Simulation summary

* cubic GeLiNiSc (F-43m, #216), lattice fixed to that of LiScNiSi: PBEsol+DMFT largest persistent d-electron local moment in the paramagnet 0.000 μB, largest unscreened (instantaneous) d-shell local moment 0.987 μB
* rhombohedral CN3Ti2Zr2 (R3m, #160), uniaxial strain ε = -1.2% along [0001]: PBEsol+DMFT largest persistent d-electron local moment in the paramagnet 0.110 μB, largest unscreened (instantaneous) d-shell local moment 1.442 μB, mass enhancement m*/m 1.108
* tetragonal N2NbO4Sr2Ta (I4, #79): PBEsol+DMFT largest persistent d-electron local moment in the paramagnet 0.000 μB, largest unscreened (instantaneous) d-shell local moment 1.457 μB
* orthorhombic CoPd3 (Pmmn, #59): PBEsol+DMFT largest persistent d-electron local moment in the paramagnet 1.900 μB, largest unscreened (instantaneous) d-shell local moment 2.036 μB
* CdI2-type manganese(IV) oxide: PBEsol+DMFT largest persistent d-electron local moment in the paramagnet 2.942 μB, largest unscreened (instantaneous) d-shell local moment 3.145 μB
* orthorhombic Ag2Co3Rh (Amm2, #38): PBEsol+DMFT largest persistent d-electron local moment in the paramagnet 1.623 μB, largest unscreened (instantaneous) d-shell local moment 1.869 μB
* ScNi5 (P6/mmm), Al substituting for Ni (6-fold site), 10% Al: PBEsol+DMFT largest persistent d-electron local moment in the paramagnet 0.143 μB, largest unscreened (instantaneous) d-shell local moment 1.016 μB
* Mn2InGe (I4mm): PBEsol+DMFT largest persistent d-electron local moment in the paramagnet 3.403 μB, largest unscreened (instantaneous) d-shell local moment 3.588 μB
* tetragonal B2FeMn2 (P4/mbm, #127): PBEsol+DMFT largest persistent d-electron local moment in the paramagnet 1.277 μB, largest unscreened (instantaneous) d-shell local moment 2.271 μB
* tetragonal GeLaNNi (P4/nmm, #129): PBEsol+DMFT largest persistent d-electron local moment in the paramagnet 0.083 μB, largest unscreened (instantaneous) d-shell local moment 0.989 μB, mass enhancement m*/m 1.208
* rhombohedral Cr3HfN7Ti3 (R3m, #160), substitutional Pb on the Ti site (site 1 of 3), dopant: Pb, 11.1%: PBEsol+DMFT largest persistent d-electron local moment in the paramagnet 2.570 μB, largest unscreened (instantaneous) d-shell local moment 2.886 μB
* monoclinic Ni7Pd5(100) surface (C2/m, #12), 5.8 Å thick film: PBEsol+DMFT largest persistent d-electron local moment in the paramagnet 0.918 μB, largest unscreened (instantaneous) d-shell local moment 1.053 μB